According to DFT-LDA, Pb2ZnSe2Te (I4/mmm) has a lowest optical phonon at the zone centre (negative if imaginary) of -64.72 cm⁻¹.

At the GGA-PBE level, BaTa2O6 (P63/mcm) shows a density of 6.87 g/cm³, an energy above competing phases of -56 meV/atom and a cohesive energy of 7.12 eV/atom. In experiments on BaTa2O6 (hexagonal, P6/mmm), the density is 7.65 g/cm³ (experimental density).